| formula | symmetry | theory | result |
|---|---|---|---|
| rhombohedral Sr$_2$BiIrO$_6$ | R$\bar{3}$ | r2SCAN | elastic stiffness C11 221 GPa; elastic stiffness C12 120 GPa; elastic stiffness C13 89.2 GPa; elastic stiffness C33 174 GPa; elastic stiffness C44 32.3 GPa; elastic stiffness C14 -17.4 GPa |
| monoclinic Sc$_3$Hf$_2$NbN$_6$ | C2/m | r2SCAN | elastic stiffness C46 20.7 GPa |
| orthorhombic C$_2$H$_4$N$_3$O$_4$PZn | Pca2$_1$ | r2SCAN+rVV10 | elastic stiffness C44 15.8 GPa; elastic stiffness C55 17.9 GPa; elastic stiffness C66 5.9 GPa |
| monoclinic Ti$_3$Ga$_7$ | C2/m | r2SCAN | elastic stiffness C46 -1.5 GPa |
| monoclinic Sc$_3$Hf$_2$ZrN$_6$ | C2/m | r2SCAN | elastic stiffness C11 484 GPa; elastic stiffness C12 116 GPa; elastic stiffness C13 126 GPa; elastic stiffness C22 484 GPa; elastic stiffness C23 126 GPa; elastic stiffness C33 465 GPa |
| CaNbB4 | P6/mmm | r2SCAN | elastic stiffness C11 507 GPa; elastic stiffness C12 49.1 GPa; elastic stiffness C13 65.5 GPa; elastic stiffness C33 374 GPa; elastic stiffness C44 167 GPa |
| orthorhombic FeNi$_4$Pt | Cmmm | r2SCAN | elastic stiffness C44 136 GPa; elastic stiffness C55 136 GPa; elastic stiffness C66 135 GPa |
| orthorhombic Sr$_2$PtAuAl$_4$ | Amm2 | r2SCAN | elastic stiffness C11 119 GPa; elastic stiffness C12 53.5 GPa; elastic stiffness C13 27.0 GPa; elastic stiffness C22 152 GPa; elastic stiffness C23 28.5 GPa; elastic stiffness C33 85.3 GPa |